Simulation summary

LiAuSe₂ [No. 12] | r2SCAN+rVV10 | enthalpy of formation: -0.55 eV per atom
niobium pentoxide [No. 51] | DFT (PBEsol) | enthalpy of formation: -2.71 eV per atom [lab value: Nb2O5 (phase not stated): formation enthalpy -462.96 kcal/mol, or -2.868 eV/atom (298 K)]
K₂NaEuCl₆ [No. 166] | r2SCAN+rVV10 | enthalpy of formation: -2.25 eV per atom
Cd(IO3)2 [P212121] | r2SCAN+rVV10 | enthalpy of formation: -0.65 eV per atom